Calculated properties

According to r2SCAN, Co4Ga3Ge [P4/mmm] (remark: doubtful) has a unit cell volume of 93.67 Å³ and a number of formula units Z of 1.
At the r2SCAN+rVV10 level, HfRu2Te6 [#58] shows a unit cell volume of 448.9 Å³, a number of formula units Z of 2 and a volume per atom of 24.94 Å³.
According to r2SCAN, Nb4N5 [#87] has a unit cell volume of 202.6 Å³ and a number of formula units Z of 2.
According to PBEsol, PbSiO4 [#17] has a unit cell volume (12 atoms) of 216.3 Å³.